formula  space group  theory  result
In₆PSb₄As  C2  r²SCAN  volume of the unit cell (24 atoms) 774.4 Å³
CsRbScInO4  P2/m  r2SCAN+D3(BJ)  volume of the conventional unit cell 125.8 Å³; number of formula units Z 1